Simulation summary

Task: estimate the HSE result for C at the N position complexed with C at the N position in wurtzite aluminum nitride (remark: C_N–C_N(+4) may not be converged).
Answer: total magnetic moment in charge state +4 0 Bohr magnetons

Task: estimate the HSE result for S at the O position complexed with a Ga-site vacancy in beta-gallium oxide (remark: S_O–v_Ga(+5) may not be converged; S_O–v_Ga can rearrange into a lower defect).
Answer: total magnetic moment in charge state +5 0 Bohr magnetons